First-principles data

When Pt2Se2Y7 (No. 44) is calculated with r2SCAN, the energy above the hull (EAH) is 18 meV atom⁻¹, the cohesive energy E_c is 5.39 eV per atom, the density of states at the Fermi level is 0.72 per eV per atom, the band-structure Sommerfeld coefficient γ_band is 18.7 mJ/(mol K²), the theoretical density is 6.90 g/cm³ and the ΔE_f with SOC is -1.271 eV per atom.
When MoSiV2 (No. 131) is calculated with PBEsol+DMFT, the Sommerfeld parameter γ is 6.296 mJ/(mol K²).
We ran PET-OMat, harmonic, at constant volume, on a structure that the potential relaxed and DFT didn't on HoSnTi3 (No. 51) and found that its harmonic vibrational heat capacity at T = 298 K using a machine-learning force field (MLFF) is 118.5 J/(mol K).
When Ni2Ga is calculated with r2SCAN, the relative volume change upon formation from the pure elements is -14.6 %, the formation energy (E_form) is -87.3 kJ/mol, the energy relative to the lowest-energy decomposition products is 8.7 kJ/mol, the E is 171 GPa, the B is 191 GPa and the modulus of elasticity in shear is 63 GPa.
When SrMg2Ag4 (I4/mmm) is calculated with r2SCAN, the energy above the hull (EAH) is 17 meV atom⁻¹, the cohesive energy E_c is 2.61 eV per atom, the density of states at the Fermi level is 0.38 per eV per atom, the band-structure Sommerfeld coefficient γ_band is 6.23 mJ/(mol K²) and the theoretical density is 6.33 g/cm³.
When Pd4CuAg4 (I4/mmm) is calculated with r2SCAN, the energy above the hull (EAH) is 42 meV atom⁻¹, the cohesive energy E_c is 3.57 eV per atom, the density of states at the Fermi level is 0.31 per eV per atom, the band-structure Sommerfeld coefficient γ_band is 6.57 mJ/(mol K²) and the theoretical density is 10.93 g/cm³.
When a (100) thin film of CoIr2Ni (about 7 Å thick, with Pt for the outermost Co) is calculated with PBEsol+DMFT, the Sommerfeld parameter γ is 16.692 mJ/(mol K²).
When F12Ni3Rb2Tl (No. 166) is calculated with r2SCAN+U, the energy above the hull (EAH) is 21 meV atom⁻¹, the density of states at the Fermi level is 0.02 per eV per atom, the band-structure Sommerfeld coefficient γ_band is 0.9 mJ/(mol K²), the theoretical density is 4.69 g/cm³ and the ΔE_f with SOC is -2.344 eV per atom.